{"compound": "Li2AgYBr6", "space_group": "C2", "method": "r2SCAN+rVV10", "hull distance [meV per atom]": 12, "E_coh per atom [eV/atom]": 3.59, "mass per unit volume [g/cm^3]": 4.32}
{"compound": "BaIn2Te4", "space_group": "Cccm", "system": "substitutional Sb on the Te site (Sb_Te) (site 1 of 2), on 1 of 16 sublattice sites", "method": "HSE06", "unit-cell parameter a [Å]": 7.231, "b lattice parameter [Å]": 12.19, "unit-cell parameter c [Å]": 12.31, "average bond length at the dopant site (2 nearest neighbors) [Å]": 2.834, "ΔV_atom/V_atom [%]": -0.194}